r2SCAN+U predicts that LuFePoO$_6$ in P$\bar{3}$1c, #163 has a Néel temperature of 4.3 K, a T$_{MF}$ of 5.8 K, a Curie–Weiss temperature of -6.1 K, a total magnon bandwidth W$_{mag}$ of 0.69 meV and a maximum magnon velocity v$_{max}$ of 0.41 km s⁻¹.
r2SCAN gives VRhGe in P4/nmm, #129 (remark: The state that began with all its spins parallel has lost its moments, and lies 72 meV per spin above this order in r2SCAN, which is far less than parallel spins do in the model. So its spins don't follow the model, and none of these values can be relied on) a Néel temperature of 729 K, a T$_{MF}$ of 1380 K and a Curie–Weiss temperature of -1330 K.
r2SCAN+U predicts that TiNbO$_4$ in P$\bar{1}$, #2 has a Néel temperature of 9.5 K, a T$_{MF}$ of 77 K, a Curie–Weiss temperature of -62 K, a total magnon bandwidth W$_{mag}$ of 25 meV, a maximum magnon velocity v$_{max}$ of 9.6 km s⁻¹ and a lowest magnon propagation speed of 2.3 km s⁻¹.
r2SCAN gives TlMnScS$_3$ in Cmcm, #63 a Néel temperature of 169 K, a T$_{MF}$ of 392 K, a Curie–Weiss temperature of -503 K, a total magnon bandwidth W$_{mag}$ of 48 meV, a maximum magnon velocity v$_{max}$ of 28 km s⁻¹ and a lowest magnon propagation speed of 0.70 km s⁻¹.
r2SCAN+rVV10 predicts that KRuH2Cl8 in P-1 has a Néel temperature of 39 K, a T$_{MF}$ of 65 K, a Curie–Weiss temperature of -65 K, a total magnon bandwidth W$_{mag}$ of 11 meV, a maximum magnon velocity v$_{max}$ of 8.4 km s⁻¹ and a lowest magnon propagation speed of 3.0 km s⁻¹.
r2SCAN gives BaCaFe$_4$O$_8$ in P$\bar{3}$1m, #162 a Néel temperature of 700 K, a T$_{MF}$ of 1550 K, a Curie–Weiss temperature of -1420 K, a total magnon bandwidth W$_{mag}$ of 178 meV, a maximum magnon velocity v$_{max}$ of 49 km s⁻¹ and a lowest magnon propagation speed of 6.1 km s⁻¹.
r2SCAN+U+rVV10 gives MnAl$_2$I$_6$Br$_2$ in C2/m, #12 a Néel temperature of 2.8 K, a T$_{MF}$ of 3.9 K, a Curie–Weiss temperature of -3.9 K, a total magnon bandwidth W$_{mag}$ of 0.40 meV, a maximum magnon velocity v$_{max}$ of 0.33 km s⁻¹ and a lowest magnon propagation speed of 0.23 km s⁻¹.
r2SCAN+U+rVV10 predicts that CsTl$_2$MnBr$_5$ in I4/mcm, #140 has a Néel temperature of 3.2 K, a T$_{MF}$ of 4.5 K, a Curie–Weiss temperature of -4.5 K, a total magnon bandwidth W$_{mag}$ of 0.46 meV, a maximum magnon velocity v$_{max}$ of 0.33 km s⁻¹ and a lowest magnon propagation speed of 0.25 km s⁻¹.
r2SCAN+U gives K$_2$WF$_6$ in C2/m, #12 a Néel temperature of 2.4 K, a T$_{MF}$ of 3.6 K, a Curie–Weiss temperature of -3.7 K, a total magnon bandwidth W$_{mag}$ of 0.94 meV, a maximum magnon velocity v$_{max}$ of 0.50 km s⁻¹ and a lowest magnon propagation speed of 0.26 km s⁻¹.
r2SCAN+U predicts that MnCrV$_4$O$_{12}$ in P1, #1 has a Néel temperature of 63 K, a T$_{MF}$ of 160 K, a Curie–Weiss temperature of 63 K, a total magnon bandwidth W$_{mag}$ of 123 meV, a maximum magnon velocity v$_{max}$ of 1.3 km s⁻¹ and a lowest magnon propagation speed of 0.46 km s⁻¹.
r2SCAN+U gives NaLi$_2$CoF$_6$ in P1, #1 a Néel temperature of 1.3 K, a T$_{MF}$ of 1.8 K, a Curie–Weiss temperature of -0.72 K, a total magnon bandwidth W$_{mag}$ of 0.33 meV, a maximum magnon velocity v$_{max}$ of 0.13 km s⁻¹ and a lowest magnon propagation speed of 0.06 km s⁻¹.
r2SCAN+rVV10 predicts that CrPSe$_4$ in C2/m, #12 has a Néel temperature of 58 K, a T$_{MF}$ of 145 K, a Curie–Weiss temperature of 145 K and a total magnon bandwidth W$_{mag}$ of 50 meV.